Simulation summary

r2SCAN+rVV10 gives In2Se2S [#12] (at 600 kelvin) a frequency below which phonons contribute 50% of κ_L of 32 1/cm and a frequency below which phonons contribute 90% of κ_L of 75 1/cm.
MACE-MPA-0 (machine-learned potential) predicts that Ta3Cr3C2N4 [#156] (remark: without LO-TO splitting) has a highest Γ-point phonon frequency of 612 1/cm.
MACE-MPA-0 (machine-learned potential) predicts that Sc2CuAg [#123] (remark: without LO-TO splitting) has a highest Γ-point phonon frequency of 183 1/cm.
r2SCAN+rVV10 gives the 119Sn Mössbauer spectrum of Y6SnTe3S2 [C2/m] a Sn Mössbauer shift δ (w.r.t. CaSnO3 or SnO2) of 1.88 mm/s and a quadrupole splitting (QS) at the Sn site of -0.06 mm/s.